Formula & Symmetry & System & Theory & Remark & Result \\
\hline
trigonal CeCs$_{2}$F$_{6}$ & P$\bar{3}$m1, No. 164 & - & DFT-r2SCAN & - & avg. Bader vol. (Cs) 34.6 Å^3; avg. Bader vol. (Ce) 15.7 Å^3; avg. Bader vol. (F) 17.0 Å^3 \\
tetragonal ordered Sr$_{0.5}$Ca$_{0.5}$HfN$_{2}$ & P4mm, No. 99 & +0.8% biaxial strain in the (001) plane & DFT-PBEsol & without LO-TO splitting & highest phonon wavenumber at q = 0 (without LO–TO splitting) 748 cm⁻¹ \\